First-principles data

Calculations on PtPdAgZn (Pmmm) with DFT (PBEsol) (remark: without LO-TO splitting) yield a top zone-centre optical mode of 218 cm^-1.